Compound	Symmetry	Method	Result
Ba3InS4Cl	I4/mcm	r²SCAN	cell volume 1035 Å³; number of formula units Z 4; volume per atom 28.76 Å³
AgZnGaTe3 (silver zinc gallium telluride)	P1, triclinic	HSE06	cell volume V (6 atoms) 181.8 Å³
Sr2HfPbO6 (strontium hafnium lead oxide)	P4/mmm, tetragonal	PBE	cell volume V (Z = 1) 148.7 Å³
KCu5S3 (potassium copper sulfide)	Pmma, orthorhombic	r²SCAN	unit cell volume 316.4 Å³; number of formula units Z 2